Calculated properties

Compound  Method  Remark  Result
YZn(110) grown on platinum dioxide (010)  r²SCAN+rVV10  this method failed a lab check: work of separation  separation work 7.68 J m⁻²
Pnma YScO3(100) on P21/c Ca3WO6(010)  r²SCAN+rVV10  -  separation work 2.78 J m⁻²; minimum interfacial distance 2.01 angstrom; interface dipole potential step ΔV 0.24 eV
R-3m Bi2Te2Se(0001) on Fm-3m MgSe(100)  r²SCAN+rVV10  -  separation work 0.32 J m⁻²; minimum interfacial distance 3.29 angstrom; interface dipole potential step ΔV -0.18 eV
Fm-3m KBr(100) on P-6m2 GaSe(0001)  r²SCAN+rVV10  -  separation work 0.203 J m⁻²; minimum interfacial distance 3.73 angstrom; interface dipole potential step ΔV -0.206 eV
HgCdO2(100) grown on cubic germanium telluride (100)  r²SCAN+rVV10  -  separation work 0.71 J m⁻²; minimum interfacial distance 1.79 angstrom; interface dipole potential step ΔV 0.01 eV
potassium oxide (111) grown on silver sulfate (001)  r²SCAN+rVV10  -  separation work 0.47 J m⁻²; minimum interfacial distance 2.63 angstrom; interface dipole potential step ΔV -2.60 eV
bismuth selenide (0001) grown on magnesium iodide (0001)  r²SCAN+rVV10  -  separation work 0.234 J m⁻²; minimum interfacial distance 3.94 angstrom; interface dipole potential step ΔV 0.112 eV
tantalum(110) grown on cadmium germanium arsenide (110)  r²SCAN+rVV10  this method failed a lab check: work of separation  separation work 2.97 J m⁻²
magnesium oxide (100) grown on LiRhO2(0001), lattice match 2  r²SCAN+rVV10  -  separation work 0.893 J m⁻²; minimum interfacial distance 1.82 angstrom; interface dipole potential step ΔV 0.799 eV
Ta(110) on ZrO2(101) (tetragonal zirconia structure)  r²SCAN+rVV10  this method failed a lab check: a work of adhesion's change between two substrates  ideal work of separation (W_sep) 2.40 J m⁻²; metal–substrate work of adhesion Wa (not exceeding 2σ_metal) 2.40 J m⁻²; contact angle θ 99.2 deg
Ta3Al2C(100) grown on dicobalt silicide (100)  r²SCAN+rVV10  -  separation work 5.72 J m⁻²; minimum interfacial distance 1.88 angstrom; work function difference (Ta3Al2C minus Co2Si) 0.08 eV
SrMg2Sb2(0001) grown on monoclinic zirconia(110)  r²SCAN+rVV10  -  separation work 1.18 J m⁻²; minimum interfacial distance 1.93 angstrom; interface dipole potential step ΔV 1.06 eV
zirconium pentatelluride (021) grown on Li2AgSb(110)  r²SCAN+rVV10  this method failed a lab check: work of separation  separation work 0.659 J m⁻²
titanium(0001) grown on Ru4Si3(001)  r²SCAN+rVV10  -  separation work 5.08 J m⁻²; minimum interfacial distance 2.42 angstrom; work function difference (Ti minus Ru4Si3) -0.01 eV
F-43m AlAs(100) on Fm-3m BaO(100), fit 2  r²SCAN+rVV10  -  separation work 1.58 J m⁻²; minimum interfacial distance 1.78 angstrom; interface dipole potential step ΔV 3.63 eV
cadmium(0001) on a tungsten monoboride (112) substrate  r²SCAN+rVV10  -  ideal work of separation (W_sep) 1.72 J m⁻²; metal–substrate work of adhesion Wa (not exceeding 2σ_metal) 0.92 J m⁻²; contact angle θ 0 deg; equilibrium interfacial distance d0 2.24 angstrom
tungsten(110) on a Nb-terminated Nb2AlC(0001) substrate  r²SCAN+rVV10  -  ideal work of separation (W_sep) 5.79 J m⁻²; metal–substrate work of adhesion Wa (not exceeding 2σ_metal) 5.79 J m⁻²; contact angle θ 61.3 deg; equilibrium interfacial distance d0 2.43 angstrom
Pt3Sn(111) on a zirconium silicate (101) substrate  r²SCAN+rVV10  this method failed a lab check: a work of adhesion's change between two substrates  ideal work of separation (W_sep) 1.30 J m⁻²; metal–substrate work of adhesion Wa (not exceeding 2σ_metal) 1.30 J m⁻²; contact angle θ 104 deg
SrN2O6(111) grown on gallium(II) sulfide (0001)  r²SCAN+rVV10  -  separation work 0.17 J m⁻²; minimum interfacial distance 3.15 angstrom; interface dipole potential step ΔV 0.17 eV
Ga7Te10(01-12) grown on beryllium sulfide (110)  r²SCAN+rVV10  -  separation work 0.29 J m⁻²; minimum interfacial distance 2.45 angstrom; interface dipole potential step ΔV 0.07 eV
titanium disilicide (001) (Fddd) grown on hexagonal cadmium sulfide (0001)A  r²SCAN+rVV10  this method failed a lab check: work of separation  separation work 1.34 J m⁻²
P63mc GaN(10-10) on P-3m1 CaMg2N2(0001)  r²SCAN+rVV10  -  separation work 1.66 J m⁻²; minimum interfacial distance 1.97 angstrom; interface dipole potential step ΔV 1.80 eV
tungsten mononitride (0001) grown on lutetium pyrosilicate (110)  r²SCAN+rVV10  this method failed a lab check: work of separation  separation work 1.74 J m⁻²
P63/mmc Mg(0001) on Pm-3m ZrRu(110), fit 2  r²SCAN+rVV10  -  separation work 2.45 J m⁻²; minimum interfacial distance 2.63 angstrom; work function difference (Mg minus ZrRu) -0.392 eV
Pt2Te3(0001) grown on barium germanate (001)  r²SCAN+rVV10  this method failed a lab check: work of separation  separation work 0.341 J m⁻²
silicon(110) grown on magnesium fluoride (110)  r²SCAN+rVV10  -  separation work 0.753 J m⁻²; minimum interfacial distance 1.81 angstrom; interface dipole potential step ΔV 0.504 eV
Zr3Al3C5(0001) grown on InGaAs2(112) [zincblende (110)]  r²SCAN+rVV10  this method failed a lab check: work of separation  separation work 1.78 J m⁻²
Fd-3m LuIr2(100) on P4132 Nb3Al2C(100)  r²SCAN+rVV10  -  separation work 4.46 J m⁻²; minimum interfacial distance 2.02 angstrom; work function difference (LuIr2 minus Nb3Al2C) 0.88 eV
tantalum hemicarbide (01-11) grown on lanthanum hexaboride (111)  r²SCAN+rVV10  -  separation work 2.35 J m⁻²; minimum interfacial distance 1.66 angstrom; work function difference (Ta2C minus LaB6) 0.65 eV
rhombohedral molybdenum disulfide (0001) grown on zinc phosphide (101)  r²SCAN+rVV10  -  separation work 0.40 J m⁻²; minimum interfacial distance 2.50 angstrom; interface dipole potential step ΔV 0.08 eV
cubic zinc sulfide (110) grown on CdZnTe2(100) [zincblende (110)]  r²SCAN+rVV10  -  separation work 0.21 J m⁻²; minimum interfacial distance 2.72 angstrom; interface dipole potential step ΔV 0.21 eV
HgCdTe2(100) [zincblende (110)] grown on trigonal silicon nitride (10-10)  r²SCAN+rVV10  -  separation work 0.97 J m⁻²; minimum interfacial distance 2.12 angstrom; interface dipole potential step ΔV -0.56 eV